Simulation summary

compound, symmetry, method, result
In₆S₇, "P2₁/m, No. 11", r²SCAN, unit cell volume 608.9 Å³; number of atoms in the cell 26
KTe₂O₆, "C2/m, No. 12", r²SCAN, cell volume 1043 Å³; number of atoms in the cell 72